{"compound": "Sc2CSe", "space_group": "R-3m", "system": "(11-20) surface, 3.5 Å film", "method": "PBEsol", "surface electron affinity [eV]": 2.8}
{"compound": "In8Te4SeS3", "system": "sheet", "method": "PBEsol", "remark": "doubtful", "electron affinity [eV]": 4.2}
{"compound": "Hf3SnSe2S6", "system": "two-dimensional structure", "method": "HSE06", "electron affinity [eV]": 6.1}